First-principles data

r²SCAN+U predicts that copper cadmium oxide (Cu9Cd3O16) [P-4] has a calculated band gap of 0.32 eV. DFT-r2SCAN predicts that YBiO2Se [P21/m] has a calculated band gap of 2.44 eV. DFT-r2SCAN gives NaFeSe2 [C2/c] a calculated band gap of 1.14 eV. r²SCAN+U predicts that cobalt platinum oxide (Co2Pt3O8) [C2/m] has a calculated band gap of 1.74 eV. r²SCAN+rVV10 predicts that AgBaGdPo3 [Cmcm] has a calculated band gap of 0.89 eV. r²SCANh predicts that Bi2Fe4O9 [Pbam] has a calculated band gap of 3.02 eV. As measured, it has an optical gap of 2.13 eV (mullite-type, powder, direct transition, calcined above 873 K, diffuse reflectance). DFT-r2SCAN predicts that an isolated sheet of titanium(III) oxide chloride (TiOCl) has a calculated band gap of 0.00 eV. DFT-r2SCAN gives terbium ruthenium boride (TbRu3B2) [P6/mmm] (remark: 4f levels left out) a calculated band gap of 0.00 eV. DFT-r2SCAN predicts that the (100) surface plane of Zn-In compound Zn2In3 [P4/mbm] (7.2 Å thin film) has a calculated band gap of 0.00 eV. PBE0 gives tetragonal silver gallium disulfide a calculated band gap of 2.92 eV. In the lab, AgGaS2 (I-42d) shows a band gap of 2.7 eV. DFT-r2SCAN gives the Ta-Rh-Zn compound Ta2Rh9Zn [P4/mmm] a calculated band gap of 0.00 eV. DFT-HSE06 gives CsGeI6La [P312] a calculated band gap of 3.58 eV. DFT-HSE06 gives MgO8S2Tl [R-3] a calculated band gap of 0.87 eV. DFT (LDA) gives ordered Mg0.5Hg0.5Te0.5Se0.5 [Cm] a calculated band gap of 0.74 eV. DFT-r2SCAN gives Hf4NbGe4 [Pnma] a calculated band gap of 0.00 eV. DFT-PBEsol gives Ba2RuZnO6 [Fm-3m] (+1% uniaxial strain along [111]) (remark: not the ground state) a calculated band gap of 0.00 eV. DFT-r2SCAN gives the (10-11) surface of Hf6Zn7 [R-3m] (8.8 Å film) a calculated band gap of 0.00 eV. r²SCAN+rVV10 gives ordered Cd0.5Zn0.5Te [R3m] a calculated band gap of 1.24 eV. DFT-r2SCAN gives ordered Cd0.2Zn0.8Se0.6Te0.4 [Cm] (-0.8% equibiaxial strain in (001)) a calculated band gap of 1.22 eV. DFT-HSE06 predicts that palladium hafnium germanide (Pd2HfGe) [Cmcm] has a calculated band gap of 0.00 eV. DFT-r2SCAN predicts that strontium niobium hydride (SrNbH5) [Pnnm] has a calculated band gap of 0.16 eV. DFT-HSE06 predicts that indium gallium nitride (In2GaN3) [Immm] has a calculated band gap of 1.35 eV. DFT-HSE06 gives GaSSbZn [R3m] a calculated band gap of 0.63 eV. DFT-HSE06 predicts that Na2O9P2SrV [Pnma] has a calculated band gap of 4.04 eV.